Task: estimate the r²SCAN result for SrCoPdO6 in P312 (remark: another spin order may be lower).
Answer: total spin moment 3.00 μB per formula unit

Task: estimate the r²SCAN result for Ni6SiTe2 in I4mm.
Answer: total spin moment 0.22 μB per formula unit

Task: estimate the r2SCAN0 result for Rb2PtF6 in P-3m1.
Answer: total spin moment 0.00 μB per formula unit

Q: What does HSE give for Ca3B2N4 in I213?
A: The total spin moment is 0.00 μB per formula unit.

Q: What does r2SCAN+rVV10 give for C26H28CoN2O10 in P-1?
A: The total spin moment is 3.00 μB per formula unit.

Task: estimate the r2SCAN+U result for Mo3Ni2Cu2O12 in Pnma.
Answer: total spin moment 0.00 μB per formula unit

Q: What does r²SCAN give for V6GeSb in Pm-3?
A: The total spin moment is 0.00 μB per formula unit.

Task: estimate the HSE12 result for AlCr3ZnMnSe8 in R3m (remark: another spin order may be lower).
Answer: total spin moment 14.0 μB per formula unit

Task: estimate the HSEsol result for Al4AsP3 in Pm.
Answer: total spin moment 0.00 μB per formula unit

Task: estimate the r2SCAN+rVV10 result for Sn4In4Ni in Cmmm.
Answer: total spin moment 0.00 μB per formula unit

Task: estimate the r²SCAN result for ThFeH6 in R-3m.
Answer: total spin moment 0.00 μB per formula unit

Task: estimate the GGA-PBEsol result for antiperovskite ZnFe3N.
Answer: total spin moment 4.50 μB per formula unit

Q: What does r2SCAN+rVV10 give for CuK2Cl3 in Pnma?
A: The total spin moment is 0.00 μB per formula unit.

Q: What does r²SCAN give for Mg2P2O7·2H2O in Imm2?
A: The total spin moment is 0.00 μB per formula unit.

Q: What does r²SCAN give for AlCa2SbO6 in P2_1/c?
A: The total spin moment is 0.00 μB per formula unit.

Q: What does PBEsol+SOC give for InMn2AgTe4 in I-42m?
A: The total spin moment is 0.00 μB per formula unit.